monoclinic Ni2 O5 Sr1 (C2/c, #15) by r²SCAN+rVV10 -> magnetic moment 0.00 μB/formula unit